hexagonal WC (P-6m2) by PBEsol => conventional cell volume 20.57 Å³, number of atoms in the cell 2, volume per atom 10.29 Å³
Zr4Ta4SiGe3 (Amm2) by MACE-MPA-0 (machine-learned potential) => cell volume V 448.1 Å³, number of formula units Z 2, volume per atom 18.67 Å³
In6P3Sb2As (C2/m) by r2SCAN => unit cell volume 565.1 Å³, number of formula units Z 2
rock-salt GeS (Fm-3m) by HSE06 => cell volume V (8 atoms) 155.9 Å³
GeSi11 (P-4m2) by PBEsol => volume of the conventional unit cell (Z = 1) 243.1 Å³, volume per atom 20.26 Å³
NiO (Fm-3m) by PET-OMat-S (machine-learned potential) (remark: not the ground state) => unit-cell volume 75.45 Å³, number of formula units Z 4
Pt2Pd (I4/mmm) by PBEsol => cell volume 89.04 Å³, number of formula units Z 2
C6H6O8N4F4 (P21/c) by r2SCAN+rVV10 => volume of the unit cell (Z = 2) 547.1 Å³, volume per atom 9.770 Å³